Simulation summary

compound & symmetry & case & method & electronic heat capacity coefficient γ [mJ/(mol K²)] \\
\hline
ZrNi2As2 & I4/mmm & - & PBEsol+DMFT & 6.245 \\
Ta3MoN2 & P3m1 & - & PBEsol+DMFT & 7.902 \\
NbCoGe & P63mc & - & PBEsol+DMFT & 2.316 \\
CrCoNi2S4 & P-42m & - & PBEsol+DMFT & 68.056 \\
Co4Zn & I4/m & (110) surface, 3.9 Å film & PBEsol+DMFT & 236.00 \\
RhCo4 & R-3m & - & PBEsol+DMFT & 68.85 \\
CoZn3 & I4/mmm & - & PBEsol+DMFT & 8.064 \\
CrIr3 & P6_3/mmc & uniaxial [0001] strain of +2.25% & PBEsol+DMFT & 12.060 \\